Simulation summary

Crystal & Space group & Method & ε$_{1}$ at 633 nm & Imaginary part of the dielectric constant at a wavelength of 633 nm \\
\hline
monoclinic PdSbTe$_{4}$ & P2/m & r2SCAN+rVV10 & -21 & 18 \\
rhombohedral LaNi$_{2}$Pt & R-3m & r2SCAN & 1.8 & 18 \\
full-Heusler Co$_{2}$FeGa & - & r2SCAN & 9.5 & 38 \\
orthorhombic Nb$_{5}$Ru$_{6}$Pd & Immm & r2SCAN & 16 & 39 \\
Mg3HfZr3 & P63/m & r2SCAN & 1.4 & 22 \\
orthorhombic Ba$_{3}$Mg$_{9}$Zn$_{2}$ & Immm & r2SCAN & -11 & 13 \\
BiScS2 & P3m1 & r2SCAN+rVV10 & 7.6 & 6.7 \\
La2Ni5Si3 & Ibam & r2SCAN & -4.4 & 15 \\
tetragonal MnRhIr$_{2}$ & I4/mmm & r2SCAN & -14 & 37 \\
tetragonal InGa$_{5}$ & P4/mmm & r2SCAN & -58 & 18 \\
tetragonal Pd$_{15}$AuBi$_{4}$ & P4/mmm & r2SCAN & -9.3 & 36 \\
hexagonal Y$_{4}$C$_{2}$BiSb & P-6m2 & r2SCAN & 2.1 & 13 \\
orthorhombic Ag$_{5}$Au$_{12}$Al$_{2}$ & Immm & r2SCAN & -17 & 5.0 \\